## HgZn4S2Te3 (space group #160), neutral Te_Hg, 40-atom cell
DFT (LDA) results
total spin moment m_s of the cell: 1.938 μ_B
max. atomic spin moment m_s: 0.912 μ_B